Simulation summary

1. GdCdTiSbO7 in Imma: r2SCAN electron effective mass 2.20 m_e